rhombohedral AgBiSe2 by r2SCAN meta-GGA -> Se 4p-band center vs. VBM (occupied states) -2.90 eV
Cu3PSe3S [Cm] by r2SCAN meta-GGA -> S 3p-band center vs. VBM (occupied states) -4.86 eV
ordered InAs0.75P0.25 [Pmm2] by r2SCAN+rVV10 -> As 4p-band center vs. VBM (occupied states) -2.53 eV, 3p orbital population per P atom (occupied states) 3.8, P 3p-band center vs. VBM (occupied states) -2.81 eV
BiCuPdS3 [P2_12_12_1] by r2SCAN meta-GGA -> Pd 4d-band center vs. VBM (occupied states) -3.16 eV, 3p orbital population per S atom (occupied states) 4.6, S 3p-band center vs. VBM (occupied states) -3.64 eV